First-principles data

Task: estimate the r2SCAN result for huntite CaMg3(CO3)4.
Answer: Fröhlich polaron constant α of conduction electrons 5.35, polaron binding energy for electrons 324 meV, polaronic electron mass 6.8 m_0 and average LO phonon energy 56 meV

Q: What does r2SCAN+U give for Fe3TeO8 in P2 (at 300 K)?
A: The phononic part of the thermal conductivity is 11 W/m-K, the isotope-pure lattice thermal conductivity (LTC) is 11 W/m-K, the lattice thermal conductivity at a grain size of 100 nm is 6.9 W/m-K, the lattice heat diffusivity is 3.8 mm²/s, the volumetric heat capacity at constant volume is 2.97 MJ/(m³ K) and the heat-capacity-weighted anharmonic phonon linewidth as a percentage of frequency is 1.3.

Task: estimate the r2SCAN+U result for CuIrO2 in R-3m.
Answer: K0 193 GPa

Q: What does r2SCAN+U+rVV10 give for CuSeO3 in C2/m?
A: The E above hull is 27 meV per atom and the density is 4.59 g/cm^3.

Task: estimate the MACE-MPA-0 (machine-learned potential) result for In7NAs3Sb3 in R3m.
Answer: elastic stiffness coefficient c44 12.51 GPa, νH 0.375, Vickers hardness predicted by an empirical model 1.932 GPa, longitudinal wave speed cL in a polycrystal 3.407 km s⁻¹, transverse sound velocity vt of the polycrystalline aggregate 1.523 km s⁻¹ and θD from elastic constants 164.1 K

Task: estimate the r2SCAN+rVV10 result for Fr2ZrI6 in Fm-3m.
Answer: conduction-band effective mass 1.40 m_0

Q: What does r2SCAN give for RbHfF5 in Cmce?
A: The valence-band separation Ev1 − Ev2 is 0.00 eV.

Task: estimate the MACE-MPA-0 (machine-learned potential) result for Ni2PtMn in P4/mmm.
Answer: Hill-averaged shear modulus GH 102.3 GPa, Hill-averaged Young's modulus 262.5 GPa, elastic stiffness coefficient c11 282.6 GPa, elastic stiffness coefficient c12 156.1 GPa, elastic stiffness coefficient c13 155.1 GPa and elastic stiffness coefficient c33 323.1 GPa

Q: What does r2SCAN give for Sc3BN in Imm2 (remark: the magnetic order is undecided)?
A: The net spin moment is 0.18 μB per atom.

Task: estimate the LDA result for a neutral As vacancy (5-fold site) in Ca2Cu4GeAs3 in P-4m2 (30-atom cell).
Answer: density of states N(E) averaged over approximately EF ± 0.4 eV 0.312 states/eV per atom

Task: estimate the r2SCAN result for BaIrGe3 in I4mm.
Answer: phonon energy ħω below which 50% of the resistivity ρ(77 K) arises 12 meV

Task: estimate the r2SCAN result for Pd8Bi2Te in C2/m.
Answer: ρλ product along the least favorable axis 28.6 ×10⁻¹⁶ Ω m²

Q: What does r2SCAN+rVV10 give for SiOF2 in P21?
A: The conduction-band effective mass is 0.58 m_0.

Q: What does r2SCAN give for Na5LiCl6 in C2/m?
A: The valence-band separation Ev1 − Ev2 is 0.00 eV.

Task: estimate the r2SCAN result for Zr5Ti7O24 in P2.
Answer: volume per atom 11.0 Å³/atom

Task: estimate the r2SCAN with HSE06 band edges result for S_F in monoclinic Na3ScF6 (Wyckoff position 4e at (0.25, 0.71, 0.42)) (remark: further charges may be stable).
Answer: unpaired electron number in the q = +3 state 0.00, unpaired electron number in the q = +1 state 0.00, unpaired electron number in the q = 0 state 1 and unpaired electron number in the q = -1 state 0.00

Q: What does r2SCAN with spin–orbit coupling give for holes in Mg6Bi2PN in Fm-3m (remark: The undoped crystal's own electrons and holes change the coefficient by 10 μV/K or more up to 10¹⁸ per cm³ at 600 K and up to 10¹⁹ at 900 K, and the second set's often at heavier doping and lower temperature too. Those values hang on the gap, and on giving electrons and holes the same relaxation time. r2SCAN usually makes a gap too narrow. HSE06 gives these bands a gap of 0.61 eV)?
A: The Seebeck coefficient α for a doping density of 1e+18/cm³ at 900 K is 67 μV K⁻¹, the Seebeck coefficient α for a doping density of 1e+19/cm³ at 900 K is 342 μV K⁻¹, the Seebeck coefficient α for a doping density of 1e+20/cm³ at 900 K is 192 μV K⁻¹ and the Seebeck coefficient α for a doping density of 1e+21/cm³ at 900 K is 104 μV K⁻¹.

Q: What does r2SCAN+rVV10 give for cubic ZnGa2O4(110)/cubic NiAl(110) (remark: this method missed its lab check)?
A: The optical dielectric constant of the film along the surface normal is 3.88.

Task: estimate the r2SCAN+rVV10 result for tin-germanium-silicon-tellurium glass (14 at.% Sn, 23 at.% Ge, 6 at.% Si and 57 at.% Te) (remark: a learned potential made the glass; this method failed its lab check; its conductivities tend to be low).
Answer: κAF(100 K) 0.140 W/m-K, κAF(150 K) 0.145 W/m-K, κAF(200 K) 0.147 W/m-K, κAF(250 K) 0.148 W/m-K, κAF(400 K) 0.149 W/m-K and κAF(500 K) 0.149 W/m-K

Task: estimate the r2SCAN+rVV10 with HSE06 band edges result for F_S in 2H-SnS2 (remark: further charges may be stable).
Answer: unpaired electron number in the q = +1 state 0.00 and unpaired electron number in the q = 0 state 1

Task: estimate the r2SCAN result for Pd12SnBi3 in P4/mmm.
Answer: 450 nm reflectance 65 %, 550 nm reflectance 65 %, 633 nm reflectance 67 % and 650 nm reflectance 67 %

Q: What does r2SCAN+rVV10 give for Cs3Na2TiP3 in Cmce?
A: The EFG tensor eigenvalue Vzz for Ti is 3.94 ×10²¹ V/m², the EFG asymmetry (Ti) is 0.22, the absolute value of eQV_zz/h at the titanium nucleus is 23.5 MHz and the highest Ti NQR frequency is 5.01 MHz.

Q: What does r2SCAN give for KCu2TaS4 in Ama2?
A: The net spin moment is 0.00 μB per atom.

Task: estimate the r2SCAN result for amorphous Mo61Cu23Al16 (remark: a learned potential made the glass; some cells are partly ordered; not converged).
Answer: Seebeck coefficient at room temperature 3.4 μV K⁻¹

Q: What does r2SCAN+rVV10 give for a (010)-oriented ordered InAs0.75P0.25 surface in Pmm2 (InAs-terminated, with InAs and InP beneath, from the bulk band edges)?
A: The surface EA is 4.76 eV.

Task: estimate the r2SCAN result for a (100)-oriented CaAuSi3 surface in I4mm.
Answer: WF 3.85 eV

Task: estimate the r2SCAN result for BaLa2Ga2As4 in P21/c.
Answer: calculated lowest direct bandgap 0.88 eV

Q: What does TASK give for W3VMn8 in P3m1 (-1.2% (0001) biaxial strain)?
A: The calculated electronic band gap is 0.00 eV.

Task: estimate the r2SCAN result for Bi6ZrO8(PO4)2 in C2.
Answer: ωLO,max 1164 1/cm

Task: estimate the HSE06 result for NaAcPH in P4/nmm.
Answer: calculated electronic band gap 1.75 eV

Q: What does r2SCAN+rVV10 with HSE06 band edges give for Fm-3m PtIn2(110) on P42/mnm TiO2(110) (remark: this method failed a lab check: a barrier's change between two metals on one substrate)?
A: The electron barrier height is 0.46 eV and the hole barrier height is 2.91 eV.

Task: estimate the r2SCAN+U result for Fe3TiSb2(PO4)6 in P1.
Answer: spin contribution to the total magnetic moment with SOC 4.00 μB per formula unit